DFT results

compound; symmetry; case; theory; remark; result
ZrTiPdIn; P4mm; -; PBEsol; -; "lowest ω_opt(Γ) (< 0 if imaginary) 94.07 cm-1; 300 K lattice-scattering resistivity in the basal plane 36.81 uOhm cm; c-axis ρ_e-ph at 300 K 36.45 uOhm cm; λ_e-ph 0.533; electronic MFP λ_e (T = 300 K) 3.960 nm"
Si2Ge3C; Imm2, #44; -0.5% equibiaxial strain in (001); PBEsol; -; lowest ω_opt(Γ) (< 0 if imaginary) 87.51 cm-1
Sr2MnTeO6; I4/m; -; r²SCAN; not the ground state; lowest ω_opt(Γ) (< 0 if imaginary) -40.82 cm-1
chalcopyrite zinc silicon nitride; -; +2% equibiaxial strain in (110), other strain components zero; HSE06; -; lowest ω_opt(Γ) (< 0 if imaginary) 178.3 cm-1
CdAt2; R-3m; at 1 GPa; PET-MAD-S 1.6+D3(BJ) (machine-learned potential); -; lowest ω_opt(Γ) (< 0 if imaginary) 43.51 cm-1
RuPtZnAl; F-43m, #216; -; N12; -; lowest ω_opt(Γ) (< 0 if imaginary) 158.4 cm-1
LaAgTe; P4/nmm, #129; +1.5% [100] uniaxial strain; PBEsol; -; lowest ω_opt(Γ) (< 0 if imaginary) 32.49 cm-1
In3Zn2Sn; P4/mmm, #123; -; SOGGA; -; lowest ω_opt(Γ) (< 0 if imaginary) 29.84 cm-1
BeCu2Cl4; I-42m, #121; -; PBEsol; -; "lowest ω_opt(Γ) (< 0 if imaginary) 62.56 cm-1; mean high-frequency relative permittivity 3.872; long-wavelength index of refraction (isotropic average) 1.968; birefringence (n_e − n_o) -0.023"
YZrCu2Ga2; P-6m2, #187; -; PBEsol; -; lowest ω_opt(Γ) (< 0 if imaginary) 77.94 cm-1
Zr2Ru; I4/mmm; -; PET-OMAD-S (machine-learned potential); -; lowest ω_opt(Γ) (< 0 if imaginary) 157.4 cm-1
AgInC4P2N2; Cmm2, #35; -; PET-OMAD-S (machine-learned potential); -; lowest ω_opt(Γ) (< 0 if imaginary) 48.60 cm-1
Cs2HgSnS4; C2, #5; -; MACE-MPA-0 (machine-learned potential); -; lowest ω_opt(Γ) (< 0 if imaginary) 34.33 cm-1
pyrochlore lutetium hafnate; Fd-3m, #227; -; MACE-MPA-0 (machine-learned potential); -; lowest ω_opt(Γ) (< 0 if imaginary) -34.56 cm-1
CaCdOTe; P63mc; -; r²SCAN; -; lowest ω_opt(Γ) (< 0 if imaginary) 39.63 cm-1
Ir4PdPt3; I4/mmm; -; HSE06; -; lowest ω_opt(Γ) (< 0 if imaginary) 72.96 cm-1